DFT results

With MACE-MPA-0 (machine-learned potential), we obtain for MoIrRu3Ni3 in P-4m2 a unit cell volume (Z = 1) of 105.1 Å³.
Calculations on terbium(III) oxide in #164 with DFT-PBEsol yield a unit cell volume (Z = 1) of 67.19 Å³ and a volume per atom of 13.44 Å³.
Calculations on sodium aluminate in #92 with DFT-r2SCAN yield a unit cell volume (Z = 4) of 198.7 Å³.
With DFT-r2SCAN, we obtain for IrYB in #109 a unit cell volume of 196.1 Å³ and a number of atoms in the cell of 12.
With MACE-MPA-0 (machine-learned potential), we obtain for alumina in #164 a unit cell volume of 50.26 Å³ and a number of atoms in the cell of 5.
Calculations on V$_6$MgO$_5$F$_{19}$ in #1 with r2SCAN+U+rVV10 yield a unit cell volume of 384.4 Å³, a number of atoms in the cell of 31 and a volume per atom of 12.40 Å³.
Calculations on AlLuC in #63 with r2SCAN+rVV10 yield a unit cell volume of 182.4 Å³, a number of formula units Z of 4 and a volume per atom of 15.20 Å³.
Calculations on CuCo$_3$Mo$_2$ in #187 with MACE-MPA-0 (machine-learned potential) yield a unit cell volume (Z = 1) of 76.38 Å³.
Calculations on Nb10MnRe in I4/mmm with DFT-r2SCAN yield a unit cell volume of 410.0 Å³ and a number of atoms in the cell of 24.
Calculations on La4PdPt3 in Pmm2 with DFT-r2SCAN yield a unit cell volume of 202.9 Å³ and a number of atoms in the cell of 8.
Calculations on Sc$_2$LiNaTe$_4$ in #123 with AM05 yield a unit cell volume of 207.4 Å³ and a number of formula units Z of 1.
Calculations on L10 NiCu with DFT-PBE yield a unit cell volume of 22.68 Å³, a number of formula units Z of 1 and a volume per atom of 11.34 Å³.
With vdW-DF-cx, we obtain for rhombohedral zinc indium sulfide a unit cell volume (hexagonal axes, 21 atoms) of 478.2 Å³.
With DFT-r2SCAN, we obtain for LiCsTeCl$_6$ in #149 a unit cell volume (Z = 1) of 302.4 Å³.
With rev-vdW-DF2, we obtain for Ni$_4$Sr$_3$BaSi$_4$ in #107 a unit cell volume of 568.2 Å³ and a number of formula units Z of 2.
With DFT-r2SCAN, we obtain for BiLi$_2$CsBr$_6$ in #148 a unit cell volume (hexagonal axes) of 1121 Å³ and a number of formula units Z of 3.
Calculations on RhMoZr2 in Fm-3m with DFT-PBEsol yield a unit cell volume (16 atoms) of 277.7 Å³.
With DFT-HSE06, we obtain for Cu$_4$PbBaO$_6$ in #12 a unit cell volume of 344.6 Å³, a number of atoms in the cell of 24 and a volume per atom of 14.36 Å³.
Calculations on GaCoFe$_4$ in #156 with DFT-r2SCAN yield a unit cell volume of 71.76 Å³ and a number of formula units Z of 1.
With DFT-HSE06, we obtain for SrNaP in #189 a unit cell volume (Z = 3) of 227.6 Å³.
Calculations on B$_4$SbAs$_2$P in #111 with DFT-PBEsol yield a unit cell volume (8 atoms) of 112.5 Å³.
With r2SCAN+rVV10, we obtain for Sc2CoAs in Amm2 a unit cell volume (Z = 2) of 137.3 Å³ and a volume per atom of 17.16 Å³.
With r2SCAN+rVV10, we obtain for LaMo6Te8 in R-3 a unit cell volume (hexagonal axes) of 1130 Å³ and a number of formula units Z of 3.
With r2SCAN+U, we obtain for vanadium(III) sulfate in #15 a unit cell volume of 800.4 Å³ and a number of atoms in the cell of 68.
Calculations on Ti$_2$MgO$_4$ in #227 with GFN1-xTB (tight binding) yield a unit cell volume of 517.4 Å³ and a number of formula units Z of 8.
With PET-OMAD-S (machine-learned potential), we obtain for Ag$_2$Li in #164 a unit cell volume of 48.02 Å³ and a number of atoms in the cell of 3.
Calculations on SnNb$_2$Te$_6$ in #12 with rev-vdW-DF2 yield a unit cell volume (Z = 2) of 480.0 Å³.
With DFT-PBEsol, we obtain for Lu$_2$GeTe in #122 a unit cell volume of 552.2 Å³ and a number of atoms in the cell of 16.
With DFT-r2SCAN, we obtain for Mg2Ge3O8 in C2/m a unit cell volume (26 atoms) of 268.8 Å³.
With DFT-r2SCAN, we obtain for Cd2ZnBeS4 in Pc a unit cell volume (Z = 2) of 330.2 Å³.
With PET-MAD-S 1.6 (machine-learned potential), we obtain for In$_5$SbPAs$_3$ in #1 a unit cell volume (10 atoms) of 290.2 Å³ and a volume per atom of 29.02 Å³.
With DFT-PBEsol, we obtain for rock-salt lead telluride in #225 a unit cell volume (8 atoms) of 265.6 Å³.